DFT results

Within r²SCAN, intermetallic CsAu2Sn2 (C2/m) is found to have a net moment per formula unit of 0.00 μB.

intermetallic Hf4Mn5Fe3 (Amm2) was studied in r²SCAN, where its net moment per formula unit equals 11.40 μB.

intermetallic CoNi4Cu2 (C2/m) was studied in HSE12s (remark: another spin order may be lower), where its net moment per formula unit equals 5.78 μB.

TaFeGe (Pnma) was studied in GGA-PBEsol, where its net moment per formula unit equals 0.00 μB.